First-principles data

According to r2SCAN+U, monoclinic Co₃O₂F₄ [P2₁/c] (at 600 K) has an ω at 50% κ_ph accumulation (100 nm grains) of 97 1/cm and an ω at 90% κ_ph accumulation (100 nm grains) of 234 1/cm.

According to r2SCAN, NZP-type TlZr₂(PO₄)₃ (at 300 K) has an ω at 90% κ_ph accumulation (100 nm grains) of 345 1/cm.

At the r2SCAN level, double perovskite Cs₂NaInF₆ (at 300 K) shows an ω at 50% κ_ph accumulation (100 nm grains) of 43 1/cm and an ω at 90% κ_ph accumulation (100 nm grains) of 122 1/cm.

According to r2SCAN, tetragonal MgP [P4₂/mnm] (at 600 K) has an ω at 50% κ_ph accumulation (100 nm grains) of 92 1/cm and an ω at 90% κ_ph accumulation (100 nm grains) of 236 1/cm.

At the r2SCAN level, Y2ZrO5 [Pnma] (at 600 K) shows an ω at 50% κ_ph accumulation (100 nm grains) of 93 1/cm and an ω at 90% κ_ph accumulation (100 nm grains) of 245 1/cm.

At the r2SCAN+rVV10 level, Sr3Te2S [P-3m1] (at 600 K) shows an ω at 50% κ_ph accumulation (100 nm grains) of 58 1/cm and an ω at 90% κ_ph accumulation (100 nm grains) of 109 1/cm.

According to r2SCAN+rVV10, orthorhombic thorium diselenide [Pnma] (at 300 K) has an ω at 50% κ_ph accumulation (100 nm grains) of 46 1/cm and an ω at 90% κ_ph accumulation (100 nm grains) of 142 1/cm.

At the r2SCAN+rVV10 level, WTeSe [P-3m1] (at 300 K) shows an ω at 50% κ_ph accumulation (100 nm grains) of 73 1/cm and an ω at 90% κ_ph accumulation (100 nm grains) of 111 1/cm.

At the r2SCAN level, rhombohedral MgPtSc₂O₆ [R-3] (at 600 K) shows an ω at 50% κ_ph accumulation (100 nm grains) of 97 1/cm and an ω at 90% κ_ph accumulation (100 nm grains) of 289 1/cm.

According to r2SCAN, orthorhombic BaAl₄O₇ [Pnma] (at 600 K) has an ω at 50% κ_ph accumulation (100 nm grains) of 293 1/cm and an ω at 90% κ_ph accumulation (100 nm grains) of 615 1/cm.

According to r2SCAN, monoclinic dysprosium oxysulfate [C2/c] (at 300 K) has an ω at 50% κ_ph accumulation (100 nm grains) of 90 1/cm and an ω at 90% κ_ph accumulation (100 nm grains) of 426 1/cm.

According to r2SCAN, high-barium disilicate (at 300 K) has an ω at 90% κ_ph accumulation (100 nm grains) of 616 1/cm.

At the r2SCAN level, trigonal BaBiRuO₆ [P312] (at 600 K) shows an ω at 50% κ_ph accumulation (100 nm grains) of 54 1/cm and an ω at 90% κ_ph accumulation (100 nm grains) of 211 1/cm.

According to r2SCAN+rVV10, orthorhombic samarium(III) bromide [Cmcm] (at 600 K) has an ω at 50% κ_ph accumulation (100 nm grains) of 44 1/cm and an ω at 90% κ_ph accumulation (100 nm grains) of 119 1/cm.

According to r2SCAN, monoclinic Ba₂Sn₃O₈ [C2/m] (at 300 K) has an ω at 50% κ_ph accumulation (100 nm grains) of 63 1/cm and an ω at 90% κ_ph accumulation (100 nm grains) of 204 1/cm.

According to r2SCAN, monoclinic BaSnO₂ [P2₁/c] (at 300 K) has an ω at 50% κ_ph accumulation (100 nm grains) of 45 1/cm and an ω at 90% κ_ph accumulation (100 nm grains) of 459 1/cm.

According to r2SCAN, orthorhombic calcium tellurate [Pbcn] (at 600 K) has an ω at 50% κ_ph accumulation (100 nm grains) of 67 1/cm and an ω at 90% κ_ph accumulation (100 nm grains) of 238 1/cm.

At the r2SCAN level, hexagonal scandium tellurite [P6₃/m] (at 600 K) shows an ω at 50% κ_ph accumulation (100 nm grains) of 33 1/cm and an ω at 90% κ_ph accumulation (100 nm grains) of 193 1/cm.

According to r2SCAN+rVV10, monoclinic ordered BaTe₀.₂₅Se₀.₂₅S₀.₅ [P2/m] (at 600 K) has an ω at 50% κ_ph accumulation (100 nm grains) of 45 1/cm and an ω at 90% κ_ph accumulation (100 nm grains) of 89 1/cm.

At the r2SCAN+U level, CdVO3 [Pnma] (at 600 K) shows an ω at 50% κ_ph accumulation (100 nm grains) of 65 1/cm and an ω at 90% κ_ph accumulation (100 nm grains) of 566 1/cm.

According to r2SCAN+U, spinel magnesium chromite (at 300 K) has an ω at 50% κ_ph accumulation (100 nm grains) of 139 1/cm and an ω at 90% κ_ph accumulation (100 nm grains) of 313 1/cm.

According to r2SCAN, monoclinic Ca₂MnN₃ [C2/c] (at 300 K) has an ω at 50% κ_ph accumulation (100 nm grains) of 97 1/cm and an ω at 90% κ_ph accumulation (100 nm grains) of 346 1/cm.

At the r2SCAN+U level, monoclinic Zn₂CoTeO₆ [C2/c] (at 300 K) shows an ω at 50% κ_ph accumulation (100 nm grains) of 70 1/cm and an ω at 90% κ_ph accumulation (100 nm grains) of 170 1/cm.

According to r2SCAN, double perovskite Ca₂LuNbO₆ (at 300 K) has an ω at 50% κ_ph accumulation (100 nm grains) of 74 1/cm and an ω at 90% κ_ph accumulation (100 nm grains) of 260 1/cm.